According to DFT (r2SCAN), Ba2ZrTaO6 (P4/mmm) has a unit cell volume (10 atoms) of 143.1 Å³.
According to DFT (r2SCAN), MgBe7S5Se3 (P3m1) has a unit cell volume of 262.6 Å³ and a number of formula units Z of 1.
At the rMS-RPBEl level, TiPtHg (P4/nmm) shows a volume of the unit cell (Z = 2) of 105.6 Å³.
At the PET-OMat-S (machine-learned potential) level, MgTiCuZn (F-43m) shows a unit-cell volume of 246.7 Å³, a number of formula units Z of 4 and a volume per atom of 15.42 Å³.
According to DFT (r2SCAN), Co8Ni2Pt (C2/m) has a conventional cell volume of 246.6 Å³, a number of atoms in the cell of 22 and a volume per atom of 11.21 Å³.
At the r2SCAN+D4 level, CuI (P-3m1) shows a cell volume V (Z = 2) of 106.2 Å³.
At the DFT (PBEsol) level, Na3MoO4 (I-42m) shows a unit-cell volume of 240.1 Å³ and a number of formula units Z of 2.
At the DFT (PBEsol) level, Ag3PSe4 (P-43m) shows a conventional cell volume (8 atoms) of 194.8 Å³ and a volume per atom of 24.34 Å³.
At the PBE+D3(BJ) level, ZnSe (zinc(II) selenide) (P6222) shows a conventional cell volume of 122.5 Å³ and a number of atoms in the cell of 6.
According to DFT (r2SCAN), Rb2SrOs2O7 (I4/mmm) has a unit-cell volume (24 atoms) of 341.8 Å³.
According to DFT (PBEsol), Sc2GaAl3N6 (C2/m) has a volume of the conventional unit cell (24 atoms) of 227.0 Å³.
According to DFT (r2SCAN), CaY2Ag6 (P6/mmm) has a unit cell volume (9 atoms) of 200.2 Å³.